Simulation summary

Formula & Symmetry & Case & Method & Result \\
\hline
tetragonal AcOCl & P4/nmm & T = 600 K & DFT (r2SCAN) & median velocity of phonons carrying heat along the worst-conducting direction 1.4 km s⁻¹; κ-weighted median phonon lifetime for transport along the least conductive direction 6.8 ps \\
tetragonal CsRb$_2$TeH & P4/mmm & - & DFT-PBEsol & lowest optical-branch frequency at the BZ center (negative for an imaginary mode) 32.30 cm⁻¹; direction-averaged optical dielectric constant 4.210; directionally averaged long-wavelength refractive index 2.052; birefringence Δn (n$_e$ − n$_o$) -0.002 \\
α-MnMoO4-type VCrO$_4$ & C2/m & - & r2SCAN+U shifted to the HSE06 gap & refractive index n for 589 nm light polarised at 30° to the c axis 2.25; n (E ∥ b, λ = 589 nm) 2.37; refractive index at 589 nm in a direction 47° from the a axis 2.39 \\
Cr3GaN & R-3m & Si substituting for Ga, 1 in 7 & DFT (r2SCAN) & length of lattice vector a 5.355 angstrom; c-axis length 6.565 angstrom; avg. dopant–NN distance (12 neighbors) 2.641 angstrom; per-atom volume change ΔV/V$_0$ -0.430 % \\
trigonal rubidium calcium neptunium bromide RbCaNpBr$_6$ & P$\bar{3}$1c & - & r2SCAN+U & heat of formation -2.09 eV per atom \\
tetragonal barium copper antimonide BaCu$_2$Sb$_2$ & P4/nmm & - & DFT (r2SCAN) & Ba 5d projected DOS at the Fermi level (states/eV per Ba atom) 0.17; Cu 3d projected DOS at the Fermi level (states/eV per Cu atom) 0.15; Sb 5s projected DOS at the Fermi level (states/eV per Sb atom) 0.032; Sb 5p projected DOS at the Fermi level (states/eV per Sb atom) 0.47 \\
monoclinic potassium lithium thorium oxide K$_2$Li$_2$ThO$_4$ & C2/m & under biaxial strain of -1.5% in the (001) plane & PET-MAD-S 1.6 (machine-learned potential) & volume 15.7 Å3/atom \\
orthorhombic lanthanum sulfide La$_2$S$_3$ & Pnma & O incorporated on the S sublattice, Wyckoff 4c, x = 0.01, y = 0.25, z = 0.39 & r2SCAN+rVV10 with HSE06 band edges & FWHM at room temperature of the luminescence from electron capture by a centre of charge +1 0.49 eV \\
cubic lithium titanium ruthenium phosphide LiTiRuP & F$\bar{4}$3m & - & PET-OMat-S+D3(BJ) (machine-learned potential) & lowest optical-branch frequency at the BZ center (negative for an imaginary mode) 263.4 cm⁻¹ \\
Cs$_2$ZnGeCl$_6$ & Fm$\bar{3}$m & - & DFT-PBEsol & lowest optical-branch frequency at the BZ center (negative for an imaginary mode) 38.40 cm⁻¹; direction-averaged optical dielectric constant 4.470; directionally averaged long-wavelength refractive index 2.114; birefringence Δn (n$_e$ − n$_o$) 0.000 \\
vacancy-ordered double perovskite Cs2SnBr6 & Fm-3m & at 300 K & r2SCAN+rVV10 & median mean free path of heat-carrying phonons 8.2 nm; median group velocity v$_g$ of the heat carriers 1.3 km s⁻¹; median heat-carrier lifetime 6.1 ps \\
monoclinic sodium cerium tin bromide Na$_2$CeSnBr$_8$ & P2/m & - & r2SCAN+rVV10 & main component V$_{zz}$ of the EFG tensor at Na 0.55 ×10²¹ V/m²; EFG asymmetry parameter η at the Na site 0.32; Na quadrupolar coupling constant C$_Q$ (absolute value) 1.39 MHz; max. NQR freq. (Na) 0.704 MHz; main component V$_{zz}$ of the EFG tensor at Sn -8.99 ×10²¹ V/m²; EFG asymmetry parameter η at the Sn site 0.19 \\